[r2SCAN+rVV10] 2H-NbS2, substitutional silicon impurity at the sulfur site (Si_{S}), 1 out of 16: substitution energy = 2.18 eV
[SevenNet-0 (machine-learned potential)] Sc6P2As3Sb (P-1), Ge substituting for As (site 1 of 2), 1 in 9: substitution energy = 1.23 eV
[r2SCAN] zinc-blende ZnS (F-43m), Sn substituting for Zn, 1 in 16: substitution energy = 2.63 eV
[rMS-RPBEl] Pt3Pd7 (P-1, no. 2), substitutional silver impurity at the palladium site (Ag_{Pd}) (site 1 of 4), 1 out of 21 (remark: doubtful: it includes the strain energy of another functional's geometry): substitution energy = 0.13 eV
[SevenNet-l3i5 (machine-learned potential)] D03 Fe3Ga (Fm-3m, no. 225), substitutional gold impurity at the iron site (Au_{Fe}) (next to 4 Fe and 4 Ga), 1 out of 24: substitution energy = 0.87 eV
[r2SCAN+D3(BJ)-ATM] MgCd5S2Se4 (R3, no. 146), substitutional indium impurity at the cadmium site (In_{Cd}) (next to 1 S and 3 Se), 1 out of 10: substitution energy = 1.13 eV
[r2SCAN+rVV10] RbLi2BiCl6 (R-3), Si substituting for Bi, 1 in 4 (remark: doubtful: it includes the strain energy of another functional's geometry): substitution energy = 1.49 eV
[PET-OMat-S (machine-learned potential)] CoNi2Cu2 (P-3m1, no. 164), substitutional manganese impurity at the cobalt site (Mn_{Co}), 1 out of 7: substitution energy = -0.13 eV
[HSE06] MgCu2SiSSe3 (Cm, no. 8), substitutional tellurium impurity at the sulfur site (Te_{S}), 1 out of 4 (remark: doubtful: it includes the strain energy of another functional's geometry): substitution energy = 1.07 eV
[optB88-vdW] 6R-TaSe2 (R3m), La substituting for Ta (site 1 of 2), 1 in 8 (remark: doubtful: it includes the strain energy of another functional's geometry): substitution energy = -0.32 eV
[MACE-MPA-0 (machine-learned potential)] CaRhGa3 (I4mm, no. 107), substitutional lithium impurity at the gallium site (Li_{Ga}) (8-fold site), 1 out of 15: substitution energy = 0.36 eV
[PBEsol] Th5Pb4 (P63/mcm), Bi substituting for Pb (8-fold site), 1 in 16: substitution energy = -0.60 eV
[TM] PtAg3 (Pm-3m), Ga substituting for Ag, 1 in 24 (remark: doubtful: it includes the strain energy of another functional's geometry): substitution energy = -1.28 eV
[PBEsol] Ag2SnSe2Te (Cm, no. 8), substitutional phosphorus impurity at the tellurium site (P_{Te}), 1 out of 6: substitution energy = 0.49 eV